Calculated properties

At the r2SCAN+rVV10 level, HgAsP [P41212] shows a net magnetic moment of 0.00 μB per formula unit. At the r2SCAN+U+rVV10 level, chalcanthite (CuSO4·5H2O) shows a net magnetic moment of 1.00 μB per formula unit.